Calculations on monoclinic K3ZnF6 (space group P21/c) with r²SCAN yield an average Bader charge of K of 0.90 e, an average Bader charge of Zn of 1.72 e and an average Bader charge of F of -0.74 e.
With vdW-DF2, we obtain for rhombohedral lithium aluminum disulfide (space group R-3m) a lowest optical-branch frequency at the BZ center (negative for an imaginary mode) of -123.4 cm^-1.
With r²SCAN, we obtain for triclinic NiPt (space group P-1) a DOS at EF with SOC of 0.95 per eV per atom and a SOC-corrected cohesive energy of 4.94 eV atom⁻¹.
With GGA-PBEsol, we obtain for rhombohedral BiAuTe2 (space group R-3m) a lowest optical-branch frequency at the BZ center (negative for an imaginary mode) of 28.75 cm^-1.
With HSE, we obtain for monoclinic NaBi3O3SICl (space group P21/m) a computed energy gap of 1.59 eV.
Calculations on Se-site Bi (3-fold site) in a sheet of SbSe2 (1 in 48) with GGA-PBEsol yield a total spin moment per cell of 1 μ_B and a largest local spin magnetic moment μ_spin of 0.189 μ_B.
Calculations on Sr3PtIn3 (space group C2/m) with r²SCAN yield an average Bader charge of Sr of 1.33 e, an average Bader charge of Pt of -1.61 e and an average Bader charge of In of -0.79 e.
With r²SCAN, we obtain for triclinic OsSi4As4 (space group P1) an energy above hull (E_hull) of 36 meV atom⁻¹, a cohesive energy (E_coh) of 4.45 eV atom⁻¹, a ρ of 5.89 g/cm³ and an energy of formation including the spin-orbit interaction of -0.193 eV atom⁻¹.
Calculations on double perovskite Sr2DyNbO6 (at 300 K) with r²SCAN yield a median heat-carrier MFP of 20 nm, a κ-weighted median phonon speed of 2.7 km s⁻¹ and a median τ of heat-carrying phonons of 6.2 ps.
With r²SCAN+U, we obtain for rhombohedral LuUO4 (space group R-3m) a spacing between the uppermost valence band and the next one of like spin of 1.59 eV.
With v2-sregTM, we obtain for trigonal Hf2TaSe4Te2 (space group P3m1) a mean density of states in a window of roughly ±0.2 eV centred on EF of 0.372 states/eV per atom.
With r²SCAN, we obtain for a (010)-oriented double perovskite La2ZnRhO6 surface (terminated by 2 O over La) a workfunction of 5.15 eV.